monoclinic ZnGa₂VO₆ (C2/c) was studied in r2SCAN+U, where its net magnetization equals 0.10 T. Within DFT-r2SCAN, monoclinic Bi₂MgRuO₆ (P2₁/c) is found to have an unsigned on-site spin magnetic moment (Ru, w/ SOC) of 1.06 μ_B. Within GW (G₀W₀@r2SCAN), ilmenite-type MnSnO₃ is found to have a calculated smallest direct band-gap energy E_g,dir of 2.60 eV, a calculated band gap with SOC of 2.52 eV, a Z_VBM of 0.73 and a Z factor at the conduction band edge of 0.82. cubic BaSrNb₂O₆ (Fm-3m) (under 2.5 GPa) was studied in PBEsol+DMFT, where its largest long-lived d-shell local moment in the paramagnetic state equals 0.169 μ_B, its max. instantaneous d moment equals 1.488 μ_B and its quasiparticle mass enhancement equals 1.221.